DFT results

Formula & Space group & Method & Result \\
\hline
Mo2Ru7Co3 & Pm & PBEsol & cell volume V 154.2 Å³; number of formula units Z 1 \\
C6H12N2S4 & C2/m & r2SCAN+rVV10 & unit cell volume 517.9 Å³; number of atoms in the cell 48 \\
4H-carborundum & P63mc & MEAM (force field) & conventional cell volume (Z = 4) 82.81 Å³ \\
NbSnSe3S & Pm & PBE+D3(BJ) & cell volume 141.3 Å³; number of formula units Z 1 \\
YSeI & Pmmn & optB88-vdW & unit-cell volume 211.5 Å³; number of atoms in the cell 6 \\
Fe3Co4Ni2Si3 & P-3m1 & PET-OMat-S (machine-learned potential) & conventional cell volume (Z = 1) 133.3 Å³ \\
Mg3Au2Ga2 & Cmmm & r2SCAN & conventional cell volume 250.0 Å³; number of formula units Z 2 \\
Hf2ZrAlN & Cmcm & r2SCAN & cell volume V 337.4 Å³; number of atoms in the cell 20 \\